When LaPd5 (space group F-43m) (same cell size and shape as LaCu5) is calculated with GGA-PBEsol, the Poisson's ratio (Hill average) is 0.372, the longitudinal speed of sound in a polycrystal is 5.826 km/s, the transverse speed of sound in a polycrystal is 2.627 km/s and the elastic Debye temperature is 359.3 K.